With r²SCAN+rVV10, we obtain for Cs2Rb3Na2Ag8V5O20 (I222) a unit cell volume of 1265 Å³ and a number of atoms in the cell of 80. Calculations on TaC2 (P6/mmm) with SCAN yield a unit-cell volume of 27.37 Å³ and a number of formula units Z of 1. With r2SCAN, we obtain for Co2GaGe (P-6m2) a unit cell volume of 50.12 Å³, a number of formula units Z of 1 and a volume per atom of 12.53 Å³. With r²SCAN+rVV10, we obtain for Ni3Se4 (R-3m) a volume of the unit cell (hexagonal axes) of 359.9 Å³, a number of formula units Z of 3 and a volume per atom of 17.14 Å³.